Simulation summary

When cubic IrLiMgSn (F-43m) is calculated with PET-OMAD-S (machine-learned potential), the formation energy per atom is -0.47 eV atom⁻¹. We ran MACE-MPA-0 (machine-learned potential) on tetragonal MgPd3 (I4/mmm) and found that its formation energy per atom is -0.48 eV atom⁻¹. When monoclinic Pt3Sn4 (C2/m) is calculated with DFT (PBEsol), the formation energy per atom is -0.51 eV atom⁻¹. When trigonal Cd5HgS3Se3 (P3m1) is calculated with WC, the formation energy per atom is -0.54 eV atom⁻¹. When orthorhombic CuIn2Sr (Cmcm) is calculated with DFT (r2SCAN), the formation energy per atom is -0.39 eV atom⁻¹. When Mn6Co5Pt (Immm) is calculated with DFT (r2SCAN), the formation energy per atom is -0.21 eV atom⁻¹. When tetragonal CuTi3 (P4/mmm) is calculated with DFT (LDA) (remark: doubtful: it includes the strain energy of another functional's geometry), the formation energy per atom is -0.06 eV atom⁻¹. When orthorhombic Ag6Be2GaMoSn2Te12 (Fmm2) is calculated with r2SCAN+rVV10, the formation energy per atom is -0.12 eV atom⁻¹.